First-principles data

* LaMgAu4Zn2 in R-3m: r2SCAN absorption of a small sphere in water (400 to 700 nm) 18 μm²/μm³, absorption of a small sphere in water (700 to 1350 nm) 3.3 μm²/μm³
* Co4Ni3Ga in I4/mmm, no. 139, -0.5% biaxial strain in the (001) plane: PBEsol+DMFT largest lasting moment of a d shell in the paramagnet 0.872 μB, largest instantaneous moment of a d shell 1.609 μB, mass enhancement of the quasiparticles 2.295
* LaY6In in P4/mmm: r2SCAN formation energy -0.11 eV/atom
* ZrCrSi in P4/nmm, no. 129: r2SCAN field gradient Vzz (Zr) -1.42 ×10²¹ V/m², field gradient's asymmetry (Zr) 0.00, quadrupole coupling size (Zr) 6.02 MHz, highest NQR line (Zr) 1.81 MHz, field gradient Vzz (Cr) 0.47 ×10²¹ V/m², field gradient's asymmetry (Cr) 0.00